DFT results

## La4 Sn3 (No. 220)
PET-OMAD-S (machine-learned potential) results
elastic stiffness constant C11: 83.34 GPa
elastic stiffness constant C12: 31.06 GPa
elastic stiffness constant C44: -5.08 GPa

## Ag1 Cr1 F6 Ni1 (No. 163)
r²SCAN+U results
compression modulus: 59 GPa

## As2 H1 Li2 Mn2 (No. 139)
DFT (r2SCAN) results
unscreened free-electron (Drude) plasma energy: 3.40 eV
minimum principal-axis bare plasma energy ħω_p,min: 2.32 eV
lowest plasmon excitation energy: 16.86 eV
solar absorptance of an opaque sample: 61 %
visible light transmission (VLT) through a 10 nm film: 53 %
energy width ΔE of the hyperbolic window: 0.00 eV

## C6 Ge1 Sn1 (No. 156)
DFT-PBEsol results
lowest zone-center optical phonon frequency (negative if imaginary): 91.89 1/cm

## Cu1 Ni1 (No. 141)
DFT (r2SCAN) results
400–700 nm absorption cross section per volume of a sphere in water in the small-particle limit: 18 μm²/μm³
700–1350 nm absorption cross section per volume of a sphere in water in the small-particle limit: 3.7 μm²/μm³

## Ga2 Mg1 (No. 166)
hybrid DFT (HSE06) results
lowest zone-center optical phonon frequency (negative if imaginary): 126.8 1/cm

## In1 Nb2 Ti4 (No. 12)
DFT (r2SCAN) results
Ti-3d N(E_F) per eV per Ti atom: 0.93
Nb-4d N(E_F) per eV per Nb atom: 0.89
In-5s N(E_F) per eV per In atom: 0.025
In-5p N(E_F) per eV per In atom: 0.22

## Al2CO (I-42d), at 600 K
DFT (r2SCAN) results
median MFP of heat-carrying phonons: 15 nm
median group velocity of heat-carrying phonons: 5.4 km s⁻¹
median lifetime of the phonons responsible for heat conduction: 2.6 ps

## Al1 In8 La2 (No. 123)
DFT (r2SCAN) results
unscreened free-electron (Drude) plasma energy: 4.97 eV
minimum principal-axis bare plasma energy ħω_p,min: 4.83 eV
lowest plasmon excitation energy: 11.75 eV
Q_LSP (−ε′/ε″) at 633 nm: 0.88
solar absorptance of an opaque sample: 26 %
visible light transmission (VLT) through a 10 nm film: 22 %

## K1 Li1 O4 Pu2 (No. 63)
DFT (r2SCAN) results
formation energy per atom: -2.79 eV/atom

## Br5 I1 Tl2 V1 (No. 44)
r²SCAN+U+rVV10 results
calculated electronic band gap: 0.35 eV

## Bi4 Sb1 Sc5 (No. 71), neutral Bi interstitial, cell size N_atoms = 30
DFT-PBEsol results
density of electronic states g(E) within roughly 0.4 eV on either side of the Fermi level: 0.314 states/eV per atom